{"compound": "(100)-oriented Mg8Pd2Zn surface", "space_group": "C2/m", "system": "top layer a half layer of Mg, then Zn and, on the other side, top layer a half layer of Mg, then Mg and Mg", "method": "r2SCAN meta-GGA", "mean surface energy [J/m²]": 0.96, "mean tensile surface stress averaged over directions [N/m]": 0.7}
{"compound": "Fr2TlVF6", "space_group": "R-3m", "method": "r²SCAN+U", "field gradient Vzz (Fr) [×10²¹ V/m²]": 1.50, "field gradient's asymmetry (Fr)": 0.00, "field gradient Vzz (Tl) [×10²¹ V/m²]": -0.25, "field gradient's asymmetry (Tl)": 0.00, "field gradient Vzz (V) [×10²¹ V/m²]": 8.43, "field gradient's asymmetry (V)": 0.00}